Simulation summary

We ran r²SCAN on PbFCl-type europium oxide chloride in P4/nmm and found that its Eu 5d projected DOS at the Fermi level (states/eV per Eu atom) is 0.019, its Eu 4f projected DOS at the Fermi level (states/eV per Eu atom) is 0.59, its O 2p projected DOS at the Fermi level (states/eV per O atom) is 0.096 and its Cl 3p projected DOS at the Fermi level (states/eV per Cl atom) is 0.011. When Gd₂NiPt₂Sn₃Y in Amm2 is calculated with r²SCAN, the Gd 5d projected DOS at the Fermi level (states/eV per Gd atom) is 0.33, the Gd 4f projected DOS at the Fermi level (states/eV per Gd atom) is 0.017, the Y 4d projected DOS at the Fermi level (states/eV per Y atom) is 0.31, the Ni 3d projected DOS at the Fermi level (states/eV per Ni atom) is 0.30, the Pt 5d projected DOS at the Fermi level (states/eV per Pt atom) is 0.13 and the Sn 5s projected DOS at the Fermi level (states/eV per Sn atom) is 0.035. When Ga₅Gd₃Ni in P6̄2m is calculated with r²SCAN, the Gd 5d projected DOS at the Fermi level (states/eV per Gd atom) is 0.38, the Gd 4f projected DOS at the Fermi level (states/eV per Gd atom) is 0.020, the Ni 3d projected DOS at the Fermi level (states/eV per Ni atom) is 0.17, the Ga 4s projected DOS at the Fermi level (states/eV per Ga atom) is 0.017 and the Ga 4p projected DOS at the Fermi level (states/eV per Ga atom) is 0.14. We ran r²SCAN on IrPtW₂ in Pmm2 and found that its W 5d projected DOS at the Fermi level (states/eV per W atom) is 0.52, its Ir 5d projected DOS at the Fermi level (states/eV per Ir atom) is 0.30 and its Pt 5d projected DOS at the Fermi level (states/eV per Pt atom) is 0.23. We ran r²SCAN on AgMgSc in Pnma and found that its Sc 3d projected DOS at the Fermi level (states/eV per Sc atom) is 1.44 and its Ag 4d projected DOS at the Fermi level (states/eV per Ag atom) is 0.050. When GeLa₄Sb₂Te in P2/m is calculated with r2SCAN+rVV10, the Te 5s projected DOS at the Fermi level (states/eV per Te atom) is 0.00 and the Te 5p projected DOS at the Fermi level (states/eV per Te atom) is 0.013. When Fe₂O₆Pt in Pnnm is calculated with r2SCAN+U, the Fe 3d projected DOS at the Fermi level (states/eV per Fe atom) is 0.14, the Pt 5d projected DOS at the Fermi level (states/eV per Pt atom) is 0.68 and the O 2p projected DOS at the Fermi level (states/eV per O atom) is 0.32. We ran r²SCAN on SrPd3In2 in P6/mmm and found that its Sr 4d projected DOS at the Fermi level (states/eV per Sr atom) is 0.15, its Pd 4d projected DOS at the Fermi level (states/eV per Pd atom) is 0.12, its In 5s projected DOS at the Fermi level (states/eV per In atom) is 0.041 and its In 5p projected DOS at the Fermi level (states/eV per In atom) is 0.31.